Calculated properties

orthorhombic BaScF₅ (Immm, orthorhombic) by r2SCAN -> Ba 5p orbital occupancy per atom 5.9, normalized first moment of the occupied Ba 5p projected density of states about the VBM -8.25 eV, Sc 3d orbital occupancy per atom 1.0, normalized first moment of the occupied Sc 3d projected density of states about the VBM -1.75 eV, F 2p orbital occupancy per atom 5.7, normalized first moment of the occupied F 2p projected density of states about the VBM -1.06 eV